Q: What does r2SCAN meta-GGA give for Cs3Cu8Se6 (space group C2/m)?
A: The Re(ε) at 633 nm is 8.1 and the imaginary relative permittivity (2nk) at 633 nm is 2.5.

Q: What does r2SCAN meta-GGA give for chalcopyrite copper aluminum disulfide (biaxially strained by +1% in the (110) plane)?
A: The optical absorption threshold at 10 per micron is 3.356 eV, the optical reflectivity at a wavelength of 589 nm is 20.86 %, the 589 nm refractive index is 2.681, the imaginary refractive index (589 nm) is 0.001, the 193 nm refractive index is 2.776 and the imaginary refractive index (193 nm) is 1.014.
When unstrained CuAlS2 (chalcopyrite, I-42d) is measured, the refractive index is 2.4.

Task: estimate the r2SCAN meta-GGA result for BaCuPd₂F₈ (space group P-1, no. 2).
Answer: energy above the convex hull 63 meV/atom, energy of cohesion 3.93 eV per atom and theoretical density 5.26 g/cc

Q: What does HSE06 hybrid DFT give for Mg on Ti's site next to Nb on Ti's site in anatase TiO2 (space group I41/amd)?
A: The metastable trap level Et − Ev (0/-) is 0.89 eV and the metastable trap depth Ec − Et (0/-) is 2.76 eV.

Q: What does r2SCAN+rVV10 give for the I-42d SiO₂(001)/P-4m2 CdZnTe₂(100) [zincblende (110)] interface?
A: The shortest interatomic distance across the interface is 1.80 angstrom.

Task: estimate the HSE06 hybrid DFT result for Ti₁₇O₄₇ (space group P2/m, no. 10).
Answer: highest spin moment of any atom 1.024 μ_B

Task: estimate the r2SCAN meta-GGA result for K₃MoO₄F (space group Pnma, no. 62).
Answer: number of electrons in occupied 3p states per K atom 6.0, band center ε_3p − E_VBM of occupied K states -10.44 eV, number of electrons in occupied 4d states per Mo atom 3.5, band center ε_4d − E_VBM of occupied Mo states -2.92 eV, number of electrons in occupied 2p states per O atom 4.9 and band center ε_2p − E_VBM of occupied O states -1.22 eV

Task: estimate the r2SCAN+rVV10 result for C₁₆H₂₂CuN₄O₁₀ (space group P-1, no. 2).
Answer: energy above the convex hull 146 meV/atom, energy of cohesion 4.78 eV per atom and theoretical density 1.81 g/cc